According to r2SCAN, Li2 Mn3 O12 Sb2 (R-3) has a unit cell volume (hexagonal axes) of 655.5 Å³ and a number of formula units Z of 3.